With r2SCAN meta-GGA, we obtain for tetragonal Sc2Ni2Ag (P4/mbm) an unscreened plasma frequency of 4.10 eV, a square root of the mean-square Fermi velocity of 3.75 ×10⁵ m/s, a figure of merit ρ0λ of 12.1 ×10⁻¹⁶ Ω m², a min. plasma freq. of 3.99 eV, a largest intraband plasma frequency of 4.31 eV and a best-axis ρλ of 11.6 ×10⁻¹⁶ Ω m².